Calculated properties

[r²SCAN] ScCoC (P42/mmc): net magnetic moment = 0.00 μB per formula unit
[GGA-PBEsol] L11 NiCu: net magnetic moment = 0.09 μB per formula unit
[HSE06+D3(BJ)] orthorhombic Ta2WVS8 (Pmm2) (remark: another spin order may be lower): net magnetic moment = 2.01 μB per formula unit
[r2SCAN+rVV10] tetragonal Lu2Pt2BiSb (I-42d): net magnetic moment = 0.00 μB per formula unit
[r2SCAN+rVV10] tetragonal SrPd4Sb2 (P4_2/mnm): net magnetic moment = 0.00 μB per formula unit
[HSE06+D3] InSeBr (R3m): net magnetic moment = 0.00 μB per formula unit
[r²SCAN] Ba3Cr2O8 (R-3m) (remark: the magnetic order is undecided): net magnetic moment = 0.00 μB per formula unit
[r²SCAN] Ti2C (Fd-3m): net magnetic moment = 0.00 μB per formula unit
[HSE06+D3] monoclinic BiGaSe3 (Pm): net magnetic moment = 0.00 μB per formula unit
[r²SCAN] hexagonal Tc3Pd (P6_3/mmc): net magnetic moment = 0.00 μB per formula unit
[HSE] trigonal Eu2H3Cl (P-3m1): net magnetic moment = 14.00 μB per formula unit
[r²SCAN] rhombohedral LiYS2 (R-3m): net magnetic moment = 0.00 μB per formula unit
[GGA-PBE] hexagonal Na6BiSb (P-6m2): net magnetic moment = 0.00 μB per formula unit
[r2SCAN+rVV10] AgCd2InSe4 (P-42c): net magnetic moment = 0.00 μB per formula unit
[SCAN+rVV10] Co4Ni3Pt (P2/m) (remark: another spin order may be lower): net magnetic moment = 9.88 μB per formula unit
[optB88-vdW] cubic MnFeCoIn (F-43m) (remark: another spin order may be lower): net magnetic moment = 5.52 μB per formula unit
[r2SCAN+U] orthorhombic Li2NiF4 (Imma): net magnetic moment = 0.00 μB per formula unit
[r2SCAN+rVV10] tetragonal HgO (I4_1/acd): net magnetic moment = 0.00 μB per formula unit
[r²SCAN] KHg2InO4 (C2/m): net magnetic moment = 0.00 μB per formula unit
[r2SCAN+rVV10] rhombohedral GdIn13Se21 (R3) (remark: the magnetic order is undecided): net magnetic moment = 7.0 μB per formula unit
[r²SCAN] hexagonal BaCo2Al9 (P6/mmm): net magnetic moment = 0.00 μB per formula unit
[r2SCAN+rVV10] rhombohedral Nb4WSe10 (R3m) (remark: the magnetic order is undecided): net magnetic moment = 3.52 μB per formula unit
[GGA-PBE] Cs3LaF6 (P21/c): net magnetic moment = 0.00 μB per formula unit
[r2SCAN+rVV10] hexagonal VMoS4 (P-6m2): net magnetic moment = 1.0 μB per formula unit